DFT results

Calculations on monoclinic NiNTe (No. 14) with r²SCAN+rVV10 yield a colour CIELAB (L*) of 65, a colour CIELAB (a*) of 3, a colour CIELAB (b*) of -4 and a colour CIELAB (C*) of 5. With r²SCAN+D3(BJ), we obtain for trigonal Sn2Ta2S7Se (No. 156) a formation energy of -0.9 eV per atom. With r²SCAN shifted to the HSE06 gap + SOC, we obtain for monoclinic Bi2IrCoHf2 (No. 6) a refractive index at long wavelengths of 4.18, an electronic permittivity of 17.5, a refractive index at 589 nm of 5.14, a birefringence at long wavelengths of 0.022, a birefringence at 589 nm of 0.089 and an onset of direct absorption at 1 per μm of 0.78 eV. Calculations on RuRh3 (Cmmm) with PBEsol yield a density of states within about 0.2 eV of the Fermi level of 1.180 states/eV per atom, a mean Fermi velocity of 5.023 10⁵ m/s, a shear modulus (Hill average) of 190.0 GPa, a Young's modulus (Hill average) of 473.1 GPa, a Drude plasma energy (mean over directions) of 8.900 eV and a resistivity times mean free path, ρλ (mean over directions) of 3.849 10⁻¹⁶ Ω m². Calculations on tetragonal Pt2CoSc (No. 123) with r²SCAN yield a field gradient Vzz (Sc) of -1.17 ×10²¹ V/m², a field gradient's asymmetry (Sc) of 0.80, a quadrupole coupling size (Sc) of 6.21 MHz, a highest NQR line (Sc) of 1.24 MHz, a field gradient Vzz (Co) of 2.17 ×10²¹ V/m² and a field gradient's asymmetry (Co) of 0.03. Calculations on cubic GaVRu2 (No. 225) with r²SCAN yield a bulk modulus of 261 GPa. With PET-MAD-S 1.6 (machine-learned potential), we obtain for rhombohedral Bi4Te3 (No. 166) (remark: doubtful: it includes the strain energy of another functional's geometry) a formation energy of -0.2 eV per atom. Calculations on rhombohedral CrIn3O6 (No. 148) with Boltzmann equation in r²SCAN (remark: without scattering by spins) yield a ratio of the best direction's lattice thermal conductivity to the worst's at 300 K by the Boltzmann equation in r2SCAN of 1.18, a lattice thermal conductivity in its worst direction at 300 K by the Boltzmann equation in r2SCAN of 12.19 W/(m K) and a mean lattice thermal conductivity in r2SCAN at 300 K of 13.7 W/(m K). With HSE06, we obtain for orthorhombic Ta7Ag8PoF48 (No. 65) a calculated band gap of 0.7 eV. Calculations on monoclinic NiSeO3 (No. 12) with r²SCAN+U+rVV10 yield a hole mass (at 3° from a) of 4.5 m_e, a hole mass (along b) of 5.3 m_e and a hole mass (at 3° from the normal to the ab plane) of 27 m_e. With r²SCAN, we obtain for tetragonal Y2Si3O3N4 (No. 113) a density of 4.30 g/cm³, an energy above competing phases of 26 meV/atom and a cohesive energy of 6.50 eV/atom. With r²SCAN+rVV10, we obtain for trigonal CdMg4Se5 (No. 156) an elastic constant (C11) of 74.3 GPa, an elastic constant (C12) of 43.4 GPa, an elastic constant (C13) of 36.8 GPa, an elastic constant (C33) of 78.2 GPa, an elastic constant (C44) of 14.5 GPa and an elastic constant (C14) of 0.0 GPa. Calculations on tetragonal Al4Fe5Ge (No. 123) with PBEsol (remark: without LO-TO splitting) yield a highest zone-center phonon frequency of 356 cm⁻¹. Calculations on hexagonal AuYGe (No. 186) with LDA yield a formation energy of -0.9 eV per atom. With r²SCAN, we obtain for a (111) slab of cubic CoMn (No. 221) (Co termination above Mn) a work function of 4.0 eV. With r²SCAN+rVV10, we obtain for tetragonal BaLi2SiSe4 (No. 121) a formation energy of -1.4 eV per atom.